First-principles data

| crystal | space group | case | functional | result |
|---|---|---|---|---|
| MgCoIn2 | Cmcm | - | r²SCAN | formation energy relative to the convex hull 85 meV atom⁻¹; cohesive energy of the solid 2.80 eV/atom; total DOS at the Fermi energy 0.29 per eV per atom; bare electronic specific heat coefficient γ 2.76 mJ/(mol K²); mass per unit volume 6.80 g/cm^3 |
| V2MoS8 | Cmm2 | at a pressure of 1.5 GPa | PBEsol+DMFT | electronic specific-heat coefficient γ 12.21 mJ/(mol K²) |
| Y3Pt4Ge2 | C2/m | - | r²SCAN | formation energy relative to the convex hull 31 meV atom⁻¹; cohesive energy of the solid 5.96 eV/atom; total DOS at the Fermi energy 0.43 per eV per atom; bare electronic specific heat coefficient γ 9.09 mJ/(mol K²); mass per unit volume 11.11 g/cm^3; formation enthalpy with spin-orbit coupling -1.178 eV/atom |
| YbCrMnP2 | I-4m2 | - | r²SCAN | formation energy relative to the convex hull 10 meV atom⁻¹; cohesive energy of the solid 3.98 eV/atom; total DOS at the Fermi energy 0.66 per eV per atom; bare electronic specific heat coefficient γ 7.80 mJ/(mol K²); mass per unit volume 6.83 g/cm^3; formation enthalpy with spin-orbit coupling -0.877 eV/atom |
| Mg2CoAg | P4/mmm | - | PBEsol+DMFT | electronic specific-heat coefficient γ 8.484 mJ/(mol K²) |
| Pd7Se4 | P21212 | - | r²SCAN | isochoric heat capacity CV at T = 50 K 101 J/(mol K); isochoric heat capacity CV at T = 100 K 195 J/(mol K); isochoric heat capacity CV at T = 200 K 250 J/(mol K); isochoric heat capacity CV at T = 298 K 263 J/(mol K); isochoric heat capacity CV at T = 600 K 272 J/(mol K); isochoric heat capacity CV at T = 1000 K 273 J/(mol K) |
| Sc4PtGa3 | Pmm2 | - | r²SCAN | formation energy relative to the convex hull 20 meV atom⁻¹; cohesive energy of the solid 4.63 eV/atom; total DOS at the Fermi energy 0.57 per eV per atom; bare electronic specific heat coefficient γ 10.72 mJ/(mol K²); mass per unit volume 6.28 g/cm^3; formation enthalpy with spin-orbit coupling -0.837 eV/atom |
| Rb2CePaTe4 | P2/m | - | r²SCAN+rVV10 | formation energy relative to the convex hull 16 meV atom⁻¹; cohesive energy of the solid 4.25 eV/atom; total DOS at the Fermi energy 0.29 per eV per atom; bare electronic specific heat coefficient γ 5.44 mJ/(mol K²); mass per unit volume 5.63 g/cm^3; formation enthalpy with spin-orbit coupling -1.375 eV/atom |
| Pt8Ga2Ge | C2/m | - | r²SCAN | formation energy relative to the convex hull 72 meV atom⁻¹; cohesive energy of the solid 5.39 eV/atom; total DOS at the Fermi energy 0.42 per eV per atom; bare electronic specific heat coefficient γ 10.9 mJ/(mol K²); mass per unit volume 17.18 g/cm^3; formation enthalpy with spin-orbit coupling -0.352 eV/atom |
| Sr2Rh4InGe3 | P-4m2 | - | r²SCAN | formation energy relative to the convex hull 69 meV atom⁻¹; cohesive energy of the solid 4.66 eV/atom; total DOS at the Fermi energy 0.46 per eV per atom; bare electronic specific heat coefficient γ 10.8 mJ/(mol K²); mass per unit volume 7.86 g/cm^3 |
| Ti2CoIr3 | R-3m | - | PBEsol+DMFT | electronic specific-heat coefficient γ 23.844 mJ/(mol K²) |
| CaPdBi | F-43m | - | PET-OMAD-S (machine-learned potential) | minimum optical phonon frequency ω_min at the Γ point (imaginary modes negative) 112.3 cm^-1; mean linear thermal expansivity at room temperature 15.44 ppm/K; Grüneisen constant γ at room temperature 1.690; Cp(300 K) 74.31 J/(mol K); entropy at 298.15 K 127.50 J/(mol K) |